Calculated properties

With DFT (r2SCAN), we obtain for Ti$_{2}$W (P-3m1) a calculated density of 9.47 g/cm^3, a decomposition energy ΔE$_{d}$ (compound minus competing phases) of 46 meV atom⁻¹, a cohesion energy of 5.77 eV per atom and a N(E$_{F}$) of 1.02 per eV per atom.

With r2SCAN+rVV10, we obtain for SrBi$_{2}$O$_{4}$ (C2/m) (T = 300 K) a median group velocity of heat-carrying phonons along the direction of highest thermal conductivity of 1.8 km s⁻¹ and a median phonon scattering time for heat-carrying modes in the direction of best heat conduction of 4.9 ps.

With r2SCAN+rVV10, we obtain for amorphous IZO (In:Zn = 80:20) (remark: a learned potential made the glass; this method failed its lab check; its conductivities tend to be low) a harmonic Allen-Feldman heat conductivity at 300 K of 0.817 W/m·K and a thermal diffusivity a (T = 300 K) of 0.322 mm²/s.

With DFT (r2SCAN), we obtain for pyrochlore Nd$_{2}$Zr$_{2}$O$_{7}$ an average phonon frequency of the Nd atoms of 119 cm^-1, an average phonon frequency of the Zr atoms of 220 cm^-1 and an average phonon frequency of the O atoms of 403 cm^-1.